Simulation summary

Q: What does PET-MAD-S 1.6 (machine-learned potential) give for PbGe3Si (Imm2) (-1.5% uniaxial strain along [010])?
A: The energy relative to the unstrained cell is 1.470 meV/atom and the uniaxial stress, positive in tension is -1.220 GPa.

Q: What does r²SCAN give for the (01$\bar{1}$2) surface of Ba$_3$Ir$_2$O$_9$ (R$\bar{3}$c)?
A: The surface energy is 0.51 J/m².

Task: estimate the r²SCAN result for the (10$\bar{1}$0) surface of Y$_6$FeSi$_2$S$_{14}$ (P3) (top layer half a layer of Fe, then S, S, Y and S, from the bulk band edges).
Answer: surface ionization energy 4.72 eV

Task: estimate the r²SCAN result for Sn2AsP (Amm2).
Answer: shear modulus 37.4 GPa, Young's modulus 93.4 GPa, Poisson ratio 0.25, density 6.02 g/cm³, hydrostatic bulk modulus 58.0 GPa and universal anisotropy index 1.4

Q: What does r²SCAN give for Ag2AuTe3 (Immm)?
A: The wavelength (dip in reflectance) is 530 nm and the reflectance (dip in reflectance) is 20 %.

Measurements on the interface of Si with ZnS find a valence band offset of 1.7 eV (in size, (001) face, Si(001) substrate).
Task: estimate the r2SCAN+rVV10 with dielectric-dependent hybrid r2SCAN band edges result for cubic Si(110) covered by cubic ZnS(110), fit 2 (remark: this method missed its lab check).
Answer: valence offset (film less substrate) -2.07 eV and conduction offset (film less substrate) 0.78 eV

Task: estimate the HSE result for Ge$_4$RuP$_4$ (P1) (+3% (001) biaxial strain).
Answer: theoretical band gap 1.78 eV

Q: What does r2SCAN+rVV10 give for SrY5Se6 (C2/m)?
A: The field gradient Vzz (Sr) is -0.56 ×10²¹ V/m², the field gradient's asymmetry (Sr) is 0.02, the quadrupole coupling size (Sr) is 4.11 MHz and the highest NQR line (Sr) is 0.684 MHz.

Task: estimate the r²SCAN result for LaY$_2$IrN (Cmcm).
Answer: density 8.02 g/cm³, energy above competing phases 192 meV/atom, cohesive energy 5.85 eV/atom and states at Fermi level 0.70 per eV per atom

Task: estimate the r²SCAN result for a dilute substitutional B impurity at the Ge site in SrCo$_2$Ge$_2$ (I4/mmm).
Answer: heat of solution at saturation 1.04 eV and change of volume -7.4 Å³ per solute atom

Q: What does r²SCAN give for NH$_4$GaBP$_2$O$_8$(OH) (P2$_1$/c)?
A: The electrons per atom (filled shells, N 2p) is 4.2, the band centre from the valence band top (filled shells, N 2p) is -6.84 eV, the electrons per atom (filled shells, H 1s) is 0.4, the band centre from the valence band top (filled shells, H 1s) is -6.93 eV, the electrons per atom (filled shells, Ga 4s) is 0.5 and the band centre from the valence band top (filled shells, Ga 4s) is -7.30 eV.

Q: What does r²SCAN give for La$_2$Ni$_2$Al (P4/mbm)?
A: The nearest neighbours (Ni–Ni) is 2.56 Å, the nearest neighbours (La–Ni) is 2.84 Å and the nearest neighbours (Ni–Al) is 2.92 Å.